{"compound": "Ba2Pt4ZnAs3", "space_group": "P-4m2", "method": "r2SCAN meta-GGA", "E_hull [meV atom⁻¹]": 105, "crystal binding energy relative to isolated atoms [eV/atom]": 4.51, "Fermi-level density of states [per eV per atom]": 0.47, "Sommerfeld constant without mass enhancement [mJ/(mol K²)]": 11.2, "volumetric mass density [g/cm³]": 10.7, "ΔHf (incl. SOC) [eV/atom]": -0.800}
{"compound": "thallium plutonium bromide (Tl2Pu2Br7)", "space_group": "Cmmm, No. 65", "method": "r²SCAN+rVV10", "E_hull [meV atom⁻¹]": 43, "crystal binding energy relative to isolated atoms [eV/atom]": 3.61, "Fermi-level density of states [per eV per atom]": 0.74, "Sommerfeld constant without mass enhancement [mJ/(mol K²)]": 19.1, "volumetric mass density [g/cm³]": 6.43, "ΔHf (incl. SOC) [eV/atom]": -1.487}
{"compound": "ScZrRuIr intermetallic", "space_group": "F-43m, No. 216", "method": "r2SCAN meta-GGA", "E_hull [meV atom⁻¹]": 0.0, "crystal binding energy relative to isolated atoms [eV/atom]": 6.71, "Fermi-level density of states [per eV per atom]": 0.23, "Sommerfeld constant without mass enhancement [mJ/(mol K²)]": 2.20, "volumetric mass density [g/cm³]": 10.5, "ΔHf (incl. SOC) [eV/atom]": -0.920}
{"compound": "calcium cobalt gallium carbide (Ca2Co2GaC)", "space_group": "Immm, No. 71", "method": "r2SCAN meta-GGA", "E_hull [meV atom⁻¹]": 60, "crystal binding energy relative to isolated atoms [eV/atom]": 4.22, "Fermi-level density of states [per eV per atom]": 0.44, "Sommerfeld constant without mass enhancement [mJ/(mol K²)]": 6.18, "volumetric mass density [g/cm³]": 4.35}
{"compound": "YAu4", "space_group": "I4/m", "method": "r2SCAN meta-GGA", "E_hull [meV atom⁻¹]": 0.0, "crystal binding energy relative to isolated atoms [eV/atom]": 4.18, "Fermi-level density of states [per eV per atom]": 0.30, "Sommerfeld constant without mass enhancement [mJ/(mol K²)]": 3.50, "volumetric mass density [g/cm³]": 15.21, "ΔHf (incl. SOC) [eV/atom]": -0.623}
{"compound": "NaAg2ZnBr6", "space_group": "C2/c", "method": "r²SCAN+rVV10", "E_hull [meV atom⁻¹]": 59, "crystal binding energy relative to isolated atoms [eV/atom]": 2.59, "Fermi-level density of states [per eV per atom]": 0.38, "Sommerfeld constant without mass enhancement [mJ/(mol K²)]": 8.9, "volumetric mass density [g/cm³]": 4.71}
{"compound": "ScMgInAl intermetallic", "space_group": "Pmmm, No. 47", "method": "r2SCAN meta-GGA", "E_hull [meV atom⁻¹]": 33, "crystal binding energy relative to isolated atoms [eV/atom]": 3.32, "Fermi-level density of states [per eV per atom]": 0.30, "Sommerfeld constant without mass enhancement [mJ/(mol K²)]": 2.84, "volumetric mass density [g/cm³]": 4.34}
{"compound": "hafnium cobalt germanide (Hf6CoGe2)", "space_group": "P-62m, No. 189", "method": "r2SCAN meta-GGA", "E_hull [meV atom⁻¹]": 51, "crystal binding energy relative to isolated atoms [eV/atom]": 6.15, "Fermi-level density of states [per eV per atom]": 0.87, "Sommerfeld constant without mass enhancement [mJ/(mol K²)]": 18.54, "volumetric mass density [g/cm³]": 12.5, "ΔHf (incl. SOC) [eV/atom]": -0.524}
{"compound": "calcium scandium nickel phosphide (CaScNi2P2)", "space_group": "P-3m1, No. 164", "method": "r2SCAN meta-GGA", "E_hull [meV atom⁻¹]": 7, "crystal binding energy relative to isolated atoms [eV/atom]": 4.85, "Fermi-level density of states [per eV per atom]": 0.27, "Sommerfeld constant without mass enhancement [mJ/(mol K²)]": 3.90, "volumetric mass density [g/cm³]": 4.52}
{"compound": "Nb4C3N", "space_group": "P2/c, No. 13", "method": "r2SCAN meta-GGA", "E_hull [meV atom⁻¹]": 28, "crystal binding energy relative to isolated atoms [eV/atom]": 7.46, "Fermi-level density of states [per eV per atom]": 0.28, "Sommerfeld constant without mass enhancement [mJ/(mol K²)]": 5.20, "volumetric mass density [g/cm³]": 7.83}
{"compound": "magnesium manganese silicide (MgMnSi)", "space_group": "P4/nmm, No. 129", "method": "r2SCAN meta-GGA", "E_hull [meV atom⁻¹]": 33, "crystal binding energy relative to isolated atoms [eV/atom]": 3.45, "Fermi-level density of states [per eV per atom]": 0.39, "Sommerfeld constant without mass enhancement [mJ/(mol K²)]": 2.76, "volumetric mass density [g/cm³]": 3.56}
{"compound": "HfMoAl6 intermetallic", "space_group": "P4/mmm, No. 123", "method": "r2SCAN meta-GGA", "E_hull [meV atom⁻¹]": 18, "crystal binding energy relative to isolated atoms [eV/atom]": 4.57, "Fermi-level density of states [per eV per atom]": 0.30, "Sommerfeld constant without mass enhancement [mJ/(mol K²)]": 5.68, "volumetric mass density [g/cm³]": 5.73, "ΔHf (incl. SOC) [eV/atom]": -0.378}
{"compound": "Hf5Co2Bi2 intermetallic", "space_group": "Cmce, No. 64", "method": "r2SCAN meta-GGA", "E_hull [meV atom⁻¹]": 50, "crystal binding energy relative to isolated atoms [eV/atom]": 5.39, "Fermi-level density of states [per eV per atom]": 0.65, "Sommerfeld constant without mass enhancement [mJ/(mol K²)]": 13.86, "volumetric mass density [g/cm³]": 12.44, "ΔHf (incl. SOC) [eV/atom]": -0.287}
{"compound": "Ba6BiI5", "space_group": "C2/m", "method": "r²SCAN+rVV10", "E_hull [meV atom⁻¹]": 1, "crystal binding energy relative to isolated atoms [eV/atom]": 3.52, "Fermi-level density of states [per eV per atom]": 0.54, "Sommerfeld constant without mass enhancement [mJ/(mol K²)]": 15.2, "volumetric mass density [g/cm³]": 5.43, "ΔHf (incl. SOC) [eV/atom]": -1.573}
{"compound": "PdFrPo", "space_group": "C2/m, No. 12", "method": "r²SCAN+rVV10", "E_hull [meV atom⁻¹]": 33, "Fermi-level density of states [per eV per atom]": 0.35, "Sommerfeld constant without mass enhancement [mJ/(mol K²)]": 2.49, "volumetric mass density [g/cm³]": 7.97, "ΔHf (incl. SOC) [eV/atom]": -0.558}
{"compound": "Ba6SeS3Br2", "space_group": "C2/m, No. 12", "method": "r²SCAN+rVV10", "E_hull [meV atom⁻¹]": 0.0, "crystal binding energy relative to isolated atoms [eV/atom]": 4.64, "Fermi-level density of states [per eV per atom]": 0.34, "Sommerfeld constant without mass enhancement [mJ/(mol K²)]": 9.6, "volumetric mass density [g/cm³]": 4.75}
{"compound": "iron diselenide (FeSe2)", "space_group": "Cmce, No. 64", "method": "r²SCAN+rVV10", "E_hull [meV atom⁻¹]": 100, "crystal binding energy relative to isolated atoms [eV/atom]": 3.68, "Fermi-level density of states [per eV per atom]": 0.62, "Sommerfeld constant without mass enhancement [mJ/(mol K²)]": 4.35, "volumetric mass density [g/cm³]": 5.97, "experiment": "FeSe2 (Pnnm): density 7.134 g/cm³ (300 K)"}
{"compound": "HgSnBi2 intermetallic", "space_group": "P4/mmm, No. 123", "method": "r²SCAN+rVV10", "E_hull [meV atom⁻¹]": 180, "crystal binding energy relative to isolated atoms [eV/atom]": 2.15, "Fermi-level density of states [per eV per atom]": 0.59, "Sommerfeld constant without mass enhancement [mJ/(mol K²)]": 5.56, "volumetric mass density [g/cm³]": 10.87, "ΔHf (incl. SOC) [eV/atom]": 0.167}
{"compound": "calcium nickel silicide (Ca3Ni4Si2)", "space_group": "C2/m, No. 12", "method": "r2SCAN meta-GGA", "E_hull [meV atom⁻¹]": 3, "crystal binding energy relative to isolated atoms [eV/atom]": 4.29, "Fermi-level density of states [per eV per atom]": 0.47, "Sommerfeld constant without mass enhancement [mJ/(mol K²)]": 9.90, "volumetric mass density [g/cm³]": 4.29}
{"compound": "strontium palladium aluminum silicide (Sr2Pd6AlSi)", "space_group": "C2/m, No. 12", "method": "r2SCAN meta-GGA", "E_hull [meV atom⁻¹]": 90, "crystal binding energy relative to isolated atoms [eV/atom]": 4.33, "Fermi-level density of states [per eV per atom]": 0.32, "Sommerfeld constant without mass enhancement [mJ/(mol K²)]": 7.5, "volumetric mass density [g/cm³]": 7.04}
{"compound": "Co2Ba2P2N", "space_group": "C2/m, No. 12", "method": "r2SCAN meta-GGA", "E_hull [meV atom⁻¹]": 109, "crystal binding energy relative to isolated atoms [eV/atom]": 4.37, "Fermi-level density of states [per eV per atom]": 0.20, "Sommerfeld constant without mass enhancement [mJ/(mol K²)]": 3.22, "volumetric mass density [g/cm³]": 5.73}
{"compound": "K3As2Te4", "space_group": "C2/c", "method": "r²SCAN+rVV10", "E_hull [meV atom⁻¹]": 73, "crystal binding energy relative to isolated atoms [eV/atom]": 2.73, "Fermi-level density of states [per eV per atom]": 0.36, "Sommerfeld constant without mass enhancement [mJ/(mol K²)]": 7.56, "volumetric mass density [g/cm³]": 3.68, "ΔHf (incl. SOC) [eV/atom]": -0.633}
{"compound": "ordered CaCu2Ge0.5Si1.5", "space_group": "P-4m2, No. 115", "method": "r2SCAN meta-GGA", "E_hull [meV atom⁻¹]": 64, "crystal binding energy relative to isolated atoms [eV/atom]": 4.13, "Fermi-level density of states [per eV per atom]": 0.34, "Sommerfeld constant without mass enhancement [mJ/(mol K²)]": 4.00, "volumetric mass density [g/cm³]": 4.99}
{"compound": "Mg3Pd4Ga4", "space_group": "Immm", "method": "r2SCAN meta-GGA", "E_hull [meV atom⁻¹]": 78, "crystal binding energy relative to isolated atoms [eV/atom]": 3.52, "Fermi-level density of states [per eV per atom]": 0.31, "Sommerfeld constant without mass enhancement [mJ/(mol K²)]": 8.0, "volumetric mass density [g/cm³]": 7.02}
{"compound": "Y3Mg3CuSn2 intermetallic", "space_group": "P-62m, No. 189", "method": "r2SCAN meta-GGA", "E_hull [meV atom⁻¹]": 0.0, "crystal binding energy relative to isolated atoms [eV/atom]": 3.68, "Fermi-level density of states [per eV per atom]": 0.30, "Sommerfeld constant without mass enhancement [mJ/(mol K²)]": 6.39, "volumetric mass density [g/cm³]": 4.97, "ΔHf (incl. SOC) [eV/atom]": -0.576}
{"compound": "Cu4In3Sn intermetallic", "space_group": "Pmm2, No. 25", "method": "r2SCAN meta-GGA", "E_hull [meV atom⁻¹]": 77, "crystal binding energy relative to isolated atoms [eV/atom]": 3.22, "Fermi-level density of states [per eV per atom]": 0.30, "Sommerfeld constant without mass enhancement [mJ/(mol K²)]": 5.68, "volumetric mass density [g/cm³]": 8.43, "ΔHf (incl. SOC) [eV/atom]": 0.031}
{"compound": "calcium platinum gold oxide (CaPt2AuO6)", "space_group": "Cmmm, No. 65", "method": "r2SCAN meta-GGA", "E_hull [meV atom⁻¹]": 58, "crystal binding energy relative to isolated atoms [eV/atom]": 4.48, "Fermi-level density of states [per eV per atom]": 0.23, "Sommerfeld constant without mass enhancement [mJ/(mol K²)]": 5.4, "volumetric mass density [g/cm³]": 9.75, "ΔHf (incl. SOC) [eV/atom]": -1.110}
{"compound": "Y2RhIrGa4", "space_group": "Amm2", "method": "r2SCAN meta-GGA", "E_hull [meV atom⁻¹]": 24, "crystal binding energy relative to isolated atoms [eV/atom]": 4.86, "Fermi-level density of states [per eV per atom]": 0.63, "Sommerfeld constant without mass enhancement [mJ/(mol K²)]": 11.76, "volumetric mass density [g/cm³]": 8.59, "ΔHf (incl. SOC) [eV/atom]": -0.840}
{"compound": "Ag7NiF12", "space_group": "R-3", "method": "r²SCAN+U", "E_hull [meV atom⁻¹]": 93, "Fermi-level density of states [per eV per atom]": 0.29, "Sommerfeld constant without mass enhancement [mJ/(mol K²)]": 13.8, "volumetric mass density [g/cm³]": 4.25}
{"compound": "TiNi15Zn4 intermetallic", "space_group": "P4/mmm, No. 123", "method": "r2SCAN meta-GGA", "E_hull [meV atom⁻¹]": 13, "crystal binding energy relative to isolated atoms [eV/atom]": 4.20, "Fermi-level density of states [per eV per atom]": 0.61, "Sommerfeld constant without mass enhancement [mJ/(mol K²)]": 29.0, "volumetric mass density [g/cm³]": 8.91}
{"compound": "CaY8 intermetallic", "space_group": "I4/mmm, No. 139", "method": "r2SCAN meta-GGA", "E_hull [meV atom⁻¹]": 91, "crystal binding energy relative to isolated atoms [eV/atom]": 3.80, "Fermi-level density of states [per eV per atom]": 1.00, "Sommerfeld constant without mass enhancement [mJ/(mol K²)]": 21.33, "volumetric mass density [g/cm³]": 4.00}
{"compound": "CaAu8Zn2 intermetallic", "space_group": "C2/m, No. 12", "method": "r2SCAN meta-GGA", "E_hull [meV atom⁻¹]": 39, "crystal binding energy relative to isolated atoms [eV/atom]": 3.25, "Fermi-level density of states [per eV per atom]": 0.21, "Sommerfeld constant without mass enhancement [mJ/(mol K²)]": 5.5, "volumetric mass density [g/cm³]": 14.88, "ΔHf (incl. SOC) [eV/atom]": -0.306}